1. tetragonal YAuBi<sub>2</sub> (P4/nmm): r²SCAN+rVV10 worst-axis resistivity scaling figure of merit ρ<sub>0</sub> × λ 29.0 ×10⁻¹⁶ Ω m²
2. triclinic CsH<sub>2</sub>ClF<sub>8</sub> (P-1): DFT (r2SCAN) mean atomic volume 16 A^3/atom
3. ordered Hf<sub>0.5</sub>Zr<sub>0.5</sub>O<sub>2</sub> (Pc), complex formed by aluminum substituting for zirconium and magnesium substituting for hafnium, alloy with ordered site occupancy: hybrid DFT (HSE06) (remark: the host may rearrange around Al_Zr–Mg_Hf(-1); Al_Zr–Mg_Hf can rearrange into a lower defect) binding energy of the complex ((Al<sub>Zr</sub>-Mg<sub>Hf</sub>) (q = -1) from Al<sub>Zr</sub> (q = 0) + Mg<sub>Hf</sub> (q = -1), positive = bound) 0.90 eV
4. zinc-blende GeSi (F-43m): DFT (r2SCAN) fixed-lattice dE_VBM/dT at 300 K 0.12 meV/K, shift of the valence band top due to zero-point vibrations in a fixed cell 27 meV, valence band edge shift at 300 K (fixed lattice) 50 meV
5. K(110) deposited on BAs(110): r²SCAN+rVV10 with HSE06 band edges (remark: this method failed a lab check: a barrier's change between two metals on one substrate) Schottky barrier height for electrons 0.854 eV, Schottky barrier height for holes 0.901 eV
6. GdOsB2 (Pnma), 155Gd Mössbauer spectrum: DFT (r2SCAN) Gd isomer shift relative to the SmPd<sub>3</sub> source 0.37 mm/s, e²qQ for Gd 3.48 mm/s, V<sub>zz</sub> at the Gd nucleus 7.90 ×10²¹ V/m², Gd quadrupolar asymmetry parameter η<sub>Q</sub> 0.15
7. Pd2Pt5Bi (Pbam): DFT (r2SCAN) real dielectric function ε<sub>1</sub>(633 nm) -12, optical dielectric constant (imaginary part, 633 nm) 25
8. orthorhombic LaYPdZn (Amm2): MACE-MPA-0 (machine-learned potential) mean atomic volume 25 A^3/atom
9. Bi4V2O11 (P-1), interstitial Bi: r²SCAN with HSE06 band edges (remark: further charges may be stable) (+3/+2) thermodynamic transition level above the valence band edge 2.33 eV, (+2/+1) thermodynamic transition level above the valence band edge 2.71 eV, (+2/+1) thermodynamic transition level below the conduction band edge 0.59 eV
10. tetragonal NdSmO<sub>2</sub>Cl<sub>2</sub> (P4mm): DFT (r2SCAN) energy offset between the first and second valence bands 0.00 eV
11. cubic nickel digermanide (NiGe<sub>2</sub>) (Fm-3m): DFT (r2SCAN) absorptive part of the interband relative permittivity at 0.5 eV 37, absorptive part of the interband relative permittivity at 0.75 eV 24, absorptive part of the interband relative permittivity at 1 eV 19, absorptive part of the interband relative permittivity at 1.25 eV 15, absorptive part of the interband relative permittivity at 1.5 eV 15, absorptive part of the interband relative permittivity at 2 eV 31
12. monoclinic Tl<sub>5</sub>AsSe (P2<sub>1</sub>/m): r²SCAN+rVV10 plasma frequency 1.70 eV, root mean square (RMS) electron velocity on the Fermi surface 4.49 ×10⁵ m/s, product of electrical resistivity ρ and carrier mean free path λ 80.7 ×10⁻¹⁶ Ω m², smallest principal plasma frequency 1.56 eV, maximum plasma energy ħω_p 1.84 eV, product of bulk resistivity and mean free path (ρ<sub>0λ</sub>) along the optimal axis 70.9 ×10⁻¹⁶ Ω m²
13. trigonal Zn<sub>2</sub>Ga<sub>3</sub>Ge<sub>5</sub> (P-3m1): DFT (r2SCAN) formation energy from the elements 0.0 eV atom⁻¹
14. cubic WZn<sub>6</sub> (Fm-3m): DFT (LDA) calculated bandgap 0.0 eV
15. orthorhombic EuAg<sub>2</sub>SiS<sub>4</sub> (I222): DFT (r2SCAN) first-neighbor distance r(Si–S) 2.13 Å, first-neighbor distance r(Ag–S) 2.51 Å, first-neighbor distance r(Eu–S) 3.09 Å
16. YBiO3 (C2/c): DFT (r2SCAN) electron Fröhlich coupling constant 2.74, binding energy of the electron polaron 130 meV, m*<sub>pol</sub> (electron) 1.2 mₑ, average longitudinal optical (LO) phonon energy 45 meV
17. PtCo4Ni3 (Pmm2), +2% biaxial strain in the (010) plane, other dimensions held: DFT (r2SCAN) magnetic moment per atom 1.3 Bohr magnetons per atom
18. MgHgTe2 (R3m), holes: HSE06 + SOC thermopower at 600 K for a doping level of 1e+18 cm⁻³ 518 uV/K, thermopower at 600 K for a doping level of 1e+19 cm⁻³ 326 uV/K, thermopower at 600 K for a doping level of 1e+20 cm⁻³ 166 uV/K, thermopower at 600 K for a doping level of 1e+21 cm⁻³ 51 uV/K
19. trigonal Sn<sub>2</sub>VMo<sub>2</sub>Se<sub>10</sub> (P-3m1): MS-B86bl (remark: doubtful: it includes the strain energy of another functional's geometry) formation energy from the elements -0.3 eV atom⁻¹
20. monoclinic NaLaMgTeO<sub>6</sub> (P2<sub>1</sub>/m): r²SCAN shifted to the HSE06 gap lowest photon energy with direct absorption coefficient α<sub>dir</sub> ≥ 1 μm⁻¹ 5.25 eV, calculated blueshift of the absorption onset from the bandgap 0.53 eV, lowest photon energy with direct absorption coefficient α<sub>dir</sub> ≥ 10 μm⁻¹ 5.73 eV, α at 589 nm (direct transitions only) 0.00 per μm, maximum theoretical PV efficiency for a 0.5-micrometer-thick absorber (direct absorption only) 0.0 %
21. orthorhombic Ru<sub>5</sub>Si<sub>3</sub> (Cmmm), in the unit cell of Co<sub>5</sub>Si<sub>3</sub>: DFT (PBEsol) calculated bandgap 0.0 eV
22. trigonal In<sub>2</sub>GaAlAs<sub>4</sub> (P3m1), in the unit cell of In<sub>2</sub>GaAlP<sub>4</sub>: DFT (r2SCAN) calculated bandgap 0.7 eV
23. hexagonal Mg<sub>3</sub>Y<sub>3</sub>AgSi<sub>2</sub> (P-62m): DFT (PBEsol) calculated bandgap 0.0 eV
24. MgHg2ZnTe4 (P3m1), +3.38% shear strain between [11-20] and [0001]: GW (G0W0@r²SCAN) calculated bandgap 0.8 eV